DFT results

Q: What does r2SCAN+SOC give for a Mg_Zn center in ZnMoO4 (zinc molybdenum oxide) (space group P2/c, #13) (1 out of 8)?
A: The substitution energy is -3.0 eV.

Task: estimate the DFT (r2SCAN) result for an O_N center (site 3 of 3) in Nb2Ti2CN3 (space group P4mm, #99) (1 out of 12).
Answer: substitution energy -1.2 eV

Task: estimate the DFT (PBEsol) result for an Au_Zr center in Zr2Al4C5 (space group R-3m, #166) (1 out of 8).
Answer: substitution energy 6.9 eV

Q: What does DFT (LDA) give for a Hf_Zr center (9-fold site) in Ni2Zr2Si3 (space group P2_1/m, #11) (1 out of 8) (remark: doubtful: it includes the strain energy of another functional's geometry)?
A: The substitution energy is 0.4 eV.